r²SCAN predicts that monoclinic Mo2DyCsO8 (space group P2/c, no. 13) has an elastic tensor component C11 of 50.3 GPa, an elastic tensor component C12 of 30.4 GPa, an elastic tensor component C13 of 18.8 GPa, an elastic tensor component C22 of 112 GPa, an elastic tensor component C23 of 29.0 GPa and an elastic tensor component C33 of 65.2 GPa.
AM05 gives rhombohedral Mg3CdSe4 (space group R-3m, no. 166) a one-third of the trace of the high-frequency dielectric tensor of 7.671, a directionally averaged long-wavelength refractive index of 2.770 and a birefringence Δn (ne − no) of -0.008.
r²SCAN gives tetragonal Al2CuMn (space group P4/mmm, no. 123) an unscreened free-electron (Drude) plasma energy of 6.21 eV, a minimum Drude plasma frequency over polarization directions of 5.81 eV, a lowest plasmon energy ħω_pl of 17.57 eV, a solar absorptance of an opaque sample of 41 %, a visible light transmittance of a 10 nm film of 25 % and a spectral extent of optical hyperbolicity of 0.00 eV.
band alignment (HSE06, as a correction to r²SCAN+rVV10) predicts that a monoclinic RuGdCa2O6(111) slab (space group C2/m, no. 12) (remark: about 1.1 eV more on a face of like energy) has an electron injection barrier from InP at the most stable face (HSE06) of 0.43 eV.
r²SCAN gives monoclinic IrHgAg2F8 (space group P2/m, no. 10) an electron occupation of the 2p subshell per fluorine atom of 5.6 and an occupied F 2p band centre relative to the VBM of -4.91 eV.
r²SCAN gives BaZn2(BO3)2 (space group P212121) a vibrational free energy F_vib at T = 50 K of 87 meV atom⁻¹, a vibrational free energy F_vib at T = 100 K of 85 meV atom⁻¹, a vibrational free energy F_vib at T = 200 K of 74 meV atom⁻¹, a vibrational free energy F_vib at T = 298 K of 56 meV atom⁻¹, a vibrational free energy F_vib at T = 600 K of -31 meV atom⁻¹ and a vibrational free energy F_vib at T = 1000 K of -197 meV atom⁻¹.
r²SCAN gives orthorhombic IrRuLa4 (space group Cmmm, no. 65) a mean Bader basin volume V_Bader of La of 30.5 Å3, a mean Bader basin volume V_Bader of Ru of 36.6 Å3 and a mean Bader basin volume V_Bader of Ir of 38.7 Å3.
r²SCAN gives Sb substituting for Se (Sb_Se) in monoclinic Sn3TiS6Se2 (space group C2, no. 5) (substituted fraction x = 1/4) an energy of substitution of 1.65 eV.
r²SCAN+U gives trigonal NpRhYO6 (space group P-31c, no. 163) an atomic volume of 13.3 Å³/atom.
r²SCAN+rVV10 gives CaBi2F12 (space group P-1) an electron band mass of 1.20 mₑ.
In experiments on SrS (Fm-3m), the band gap is 4.1 eV (298 K). LDA gives rock-salt SrS (space group Fm-3m) a calculated bandgap of 2.14 eV.
r²SCAN with HSE06 band edges gives Mn substituting for Sc (Mn_Sc) in xenotime-type scandium arsenate (remark: further charges may be stable) a ZPL (e⁻ capture at q = 0) of 3.44 eV, a dFC (electron capture, initial charge state 0) of 1.13 eV, a mean phonon energy of the q → q − 1 electron-capture transition with q = 0 of 67 meV, a lower bound on the HR factor for electron capture at charge 0 of 16.8, a classical electron capture barrier for charge state 0 of 1.17 eV and a PL peak position for radiative electron capture by the 0 charge state of 2.30 eV.
r²SCAN predicts that hexagonal Ni3MgGe2 (space group P63/mmc, no. 194) has a Ni-3d N(EF) per eV per Ni atom of 0.54, a Ge-4s N(EF) per eV per Ge atom of 0.088 and a Ge-4p N(EF) per eV per Ge atom of 0.30.
r²SCAN+U+rVV10 gives orthorhombic MnPb3Cl8 (space group C222, no. 21) an electron occupation of the 6s subshell per lead atom of 2.0, an occupied Pb 6s band centre relative to the VBM of -6.36 eV, an electron occupation of the 6p subshell per lead atom of 1.2, an electron occupation of the 3d subshell per manganese atom of 5.2, an occupied Mn 3d band centre relative to the VBM of -2.97 eV and an electron occupation of the 3p subshell per chlorine atom of 5.5.
r²SCAN gives cubic antiperovskite Sr3SiO (space group Pm-3m, no. 221) a density of 3.992 g/cm^3, a mean nearest-neighbour (NN) spacing of 2.726 angstrom, an a-axis lattice constant of 5.036 angstrom and a mean interatomic distance between silicon and its 12 nearest neighbouring atoms of 3.561 angstrom.
r²SCAN+U+rVV10 gives rhombohedral VRb3Cs3I8 (space group R-3m, no. 166) an E_VBM − E_VBM(opposite spin) of 0.82 eV and a CBM offset between the two spin channels of 0.36 eV.